## Mg1 Sn1 Zn4 (F$\bar{4}$3m)
r2SCAN meta-GGA results
free-carrier plasma energy without interband screening: 8.53 eV
lowest volume plasmon energy E$_{p}$: 12.67 eV
plasmonic quality factor −ε$_{1}$/ε$_{2}$ at 633 nm: 2.6
fraction of incident sunlight absorbed by an opaque specimen: 11 %
light transmittance τ$_{v}$ of a 10 nm layer: 12 %
absorptive part ε$_{2}$ of the interband dielectric function averaged from 800 to 2500 nm: 97

## P6/mmm AlB$_{2}$ (0001) on an I4/mmm Pt$_{2}$Si (101) substrate
r²SCAN+rVV10 results
work of separation: 3.27 J/m²
closest atomic contact across the interface: 2.32 Å
work function difference (film minus the substrate): -0.41 eV

## O7 Sr3 Zr2 (I4/mmm)
r2SCAN meta-GGA results
shear modulus G: 80.1 GPa
E-modulus: 202 GPa
ν: 0.26
density: 5.16 g/cc
hydrostatic bulk modulus: 140 GPa
universal anisotropy factor A$_{U}$: 0.26

## Fddd TiGe$_{2}$ (010)/C2/c Nb$_{2}$O$_{5}$ (100) interface, coincidence cell 2
r²SCAN+rVV10 with HSE06 band edges results
remark: this method failed a lab check: a barrier's change between two metals on one substrate
Φ$_{Bn}$: 0.280 eV
Φ$_{Bp}$: 3.83 eV

## amorphous Sb$_{16}$Te$_{84}$ (at.%)
r²SCAN+rVV10 results
remark: a learned potential made the glass
density: 5.833 g/cc
E-modulus: 21.449 GPa
mean coordination: 2.476
mean nearest-neighbour bond distance: 2.892 Å
energy of formation ΔE$_{f}$: 0.075 eV atom⁻¹

## Al5 Ir6 Ti1 (Immm)
r2SCAN meta-GGA results
volume: 14 Å³/atom

## amorphous Zr67Sc21Hf12 oxynitride with 49% N
r²SCAN+rVV10 results
remark: a learned potential made the glass
mean Born effective charge of hafnium: 4.92 e
mean Born effective charge of nitrogen: -3.43 e
mean Born effective charge of oxygen: -2.77 e
mean Born effective charge of scandium: 3.80 e
mean Born effective charge of zirconium: 4.97 e

## Ge2 P3 Si1 (P$\bar{1}$)
HSE06+D3(BJ) results
calculated VBM–CBM gap: 0.2 eV

## EuNiGe2 (Cmcm)
r2SCAN meta-GGA results
occupation n_5d per Eu atom: 1.9
occupied Eu 5d band centre relative to E$_{F}$: -3.32 eV
occupation n_4f per Eu atom: 6.8
occupied Eu 4f band centre relative to E$_{F}$: -0.40 eV
occupation n_3d per Ni atom: 8.9
occupied Ni 3d band centre relative to E$_{F}$: -2.19 eV

## Bi1 O8 Rb3 V2 (P$\bar{3}$m1)
r2SCAN meta-GGA results
calculated E$_{g}$^dir: 3.74 eV
calculated E$_{g}$ (with SOC): 3.27 eV

## PdCd4Au2 (P-4m2)
rSCAN results
remark: doubtful: it includes the strain energy of another functional's geometry
ΔH$_{f}$: -0.2 eV atom⁻¹

## Ga1 Sr2 Zn3 (Fmmm)
r2SCAN meta-GGA results
Im ε$_{inter}$ at ħω = 3 eV: 4.6
Im ε$_{inter}$ at ħω = 5 eV: 3.6

## In1 Na1 S2 (R$\bar{3}$m)
GW (G0W0@r²SCAN) results
calculated E$_{g}$^dir: 3.52 eV
spectral weight of the quasiparticle peak at the VBM: 0.76
QP renormalization factor Z$_{CBM}$: 0.81
calculated E$_{g}$ (with SOC): 3.29 eV
calculated SOC-corrected minimum direct gap: 3.50 eV
experimental value: band gap = 2.3 eV

## yttrium oxyfluoride (YOF) (Pnma), yttrium vacancy (VY)
r²SCAN with HSE06 band edges results
remark: further charges may be stable
ZPL position for electron capture by a center of charge -2: 4.51 eV

## Be1 S2 Zn1 (Pmc2$_{1}$), n-type carriers
r²SCAN with spin–orbit coupling results
absolute Seebeck coefficient S(T = 600 K) at doping level N = 1e+18 cm⁻³: -599 μV K⁻¹
absolute Seebeck coefficient S(T = 600 K) at doping level N = 1e+19 cm⁻³: -402 μV K⁻¹
absolute Seebeck coefficient S(T = 600 K) at doping level N = 1e+20 cm⁻³: -216 μV K⁻¹
absolute Seebeck coefficient S(T = 600 K) at doping level N = 1e+21 cm⁻³: -97 μV K⁻¹

## Ge2 Ru1 Y2 (C2/m)
r2SCAN meta-GGA results
Weiss temperature: 33 K

## NaLi5P2 (P4/mmm)
r²SCAN+rVV10 results
magnetic moment per atom: 0.0 Bohr magnetons per atom

## amorphous SiO$_{2}$–B$_{2}$O$_{3}$ (93.6 mol% SiO$_{2}$, 6.4 mol% B$_{2}$O$_{3}$)
r²SCAN+rVV10 results
remark: a learned potential made the glass; the cells have voids
ε$_{∞}$: 2.09
static dielectric constant: 3.59

## Au1 Ba1 Gd1 S1 Se2 (Cmcm)
r²SCAN+rVV10 results
average spin moment per Gd atom including induced moments: 7 μ_B

## iron diarsenide (FeAs$_{2}$) (Pnnm), at T = 300 K
r2SCAN meta-GGA results
upper cut-off frequency enclosing 50% of the integrated spectral thermal conductivity κ(ω) for 100 nm grains: 162 cm^-1
upper cut-off frequency enclosing 90% of the integrated spectral thermal conductivity κ(ω) for 100 nm grains: 242 cm^-1

## MoS2 (P63/mmc)
r²SCAN+rVV10 results
monolayer thickness between outermost atomic centers: 3.11 Å
single-layer strain on separation from the parent crystal: 0.0 %
bulk interlayer spacing: 6.22 Å
closest interlayer contact distance: 3.61 Å

## Co1 Cu2 Ni1 (I$\bar{4}$m2)
HSE06 hybrid DFT results
remark: doubtful: the cells may be in different spin or electronic states, so their differences needn't come from the stated change
lowest zone-center optical phonon frequency (negative if imaginary): 160.1 cm^-1

## ScCo2Sn (Fm-3m)
PET-OMat-S (machine-learned potential) results
lowest zone-center optical phonon frequency (negative if imaginary): 183.2 cm^-1

## θ-alumina (C2/m), fluorine-vacancy pair (FO–VO)
HSE06 hybrid DFT results
remark: at or just beyond a band edge in HSE06
(-/2-) defect level above the top of the valence band: 6.91 eV
(-/2-) defect level below the bottom of the conduction band: -0.34 eV